First-principles data

Formula	Space group	System	Method	Result
CdCu2GeS2Te2	Ama2	+1.6% isotropic strain within the (100) plane	DFT-r2SCAN	density of states N(E) averaged over approximately E_F ± 0.4 eV 0.131 states/eV per atom; ΔE vs. the undeformed cell 4.299 meV/atom; average in-plane stress (tensile positive) 1.797 GPa
Pd5Ge	R32	-	DFT-PBEsol	cell volume per atom 14 Å3/atom